TlIn₃H₄Te₄ (space group P1, triclinic) was studied in MACE-MPA-0+D3(BJ) (machine-learned potential) (remark: doubtful: it relaxed to a cell whose proportions differ from the given one's by over 8%), where its unit cell volume equals 372.7 Å³ and its number of formula units Z equals 1.
Sc₂Co₃Si (scandium cobalt silicide) (space group P6₃/mmc, hexagonal) was studied in PBE, where its cell volume V (12 atoms) equals 163.1 Å³.
Within r2SCAN, AlCr₂TiN₄ (aluminum chromium titanium nitride) (space group R-3m, rhombohedral) is found to have a unit cell volume (hexagonal axes) of 212.9 Å³, a number of atoms in the cell of 24 and a volume per atom of 8.870 Å³.
Within PBEsol, LuRuIn₅ intermetallic (space group P4/mmm, tetragonal) is found to have a unit cell volume (7 atoms) of 153.1 Å³.
Within LDA, NaIBr₂ (space group R-3m, rhombohedral) is found to have a unit-cell volume (hexagonal axes) of 405.9 Å³, a number of formula units Z of 3 and a volume per atom of 33.82 Å³.
Within PBE, Zn3SeTe2 (space group F222) is found to have a conventional cell volume (Z = 4) of 659.4 Å³ and a volume per atom of 27.48 Å³.
Within PBEsol, EuPd2Pt2Ag (space group Imm2) is found to have a cell volume V of 210.7 Å³ and a number of atoms in the cell of 12.
Within r2SCAN+D4, SiIF3 (space group P21/m) is found to have a unit cell volume of 218.4 Å³ and a number of formula units Z of 2.
cubic AlP was studied in SevenNet-l3i5 (machine-learned potential), where its unit-cell volume equals 166.4 Å³, its number of formula units Z equals 4 and its volume per atom equals 20.80 Å³.
Sr₂Ag₄ZnAl₃ intermetallic (space group P-4m2, tetragonal) was studied in r2SCAN, where its unit cell volume equals 220.0 Å³ and its number of atoms in the cell equals 10.
Within MACE-MPA-0 (machine-learned potential), TiVMoRu intermetallic (space group F-43m, cubic) is found to have a unit cell volume of 232.0 Å³, a number of formula units Z of 4 and a volume per atom of 14.50 Å³.
Ta₃CSe₃ (space group R-3, rhombohedral) was studied in vdW-DF3-opt2, where its unit-cell volume (hexagonal axes, Z = 6) equals 768.4 Å³.
Within PBE, Zr₅B₄Cl (space group P3m1, trigonal) is found to have a cell volume of 312.8 Å³ and a number of formula units Z of 2.
Within r2SCAN, Na₂TaNbO₆ (sodium tantalum niobium oxide) (space group P4/mmm, tetragonal) is found to have a cell volume of 122.9 Å³, a number of formula units Z of 1 and a volume per atom of 12.29 Å³.
Nb4SiB (space group P4/mcc) was studied in r2SCAN, where its unit cell volume (12 atoms) equals 179.9 Å³.
Rb3KIn4P4H4 (space group R3m) was studied in r2SCAN, where its cell volume (hexagonal axes) equals 1182 Å³, its number of formula units Z equals 3 and its volume per atom equals 24.63 Å³.
Within PET-OMat-S (machine-learned potential), Mo₃C (molybdenum carbide) (space group Pnma, orthorhombic) is found to have a unit-cell volume of 205.6 Å³ and a number of formula units Z of 4.
vacancy-ordered double perovskite Cs₂MoCl₆ was studied in AM05, where its volume of the unit cell (36 atoms) equals 1160 Å³ and its volume per atom equals 32.22 Å³.
Within revPBE, TaNbTe₈ (tantalum niobium telluride) (space group P422, tetragonal) is found to have a unit cell volume (10 atoms) of 311.4 Å³.
Within r2SCAN+rVV10, Hf₂ZrSe₄Te₂ (space group P3m1, trigonal) is found to have a cell volume (9 atoms) of 244.5 Å³ and a volume per atom of 27.17 Å³.
Within PET-OMAD-S (machine-learned potential), Ag₂InTaO₅ (silver indium tantalum oxide) (space group P4mm, tetragonal) is found to have a unit cell volume (9 atoms) of 128.3 Å³.
Sn₆S₅Te (space group C2/m, monoclinic) was studied in PBEsol, where its cell volume V equals 596.1 Å³ and its number of formula units Z equals 2.
MgCdTeS (space group Cm, monoclinic) was studied in vdW-DF-cx, where its unit cell volume equals 465.6 Å³ and its number of formula units Z equals 4.
SrMg₄Si₃ (strontium magnesium silicide) (space group P4/mmm, tetragonal) was studied in PET-OMAD-S (machine-learned potential), where its cell volume V (8 atoms) equals 173.2 Å³ and its volume per atom equals 21.65 Å³.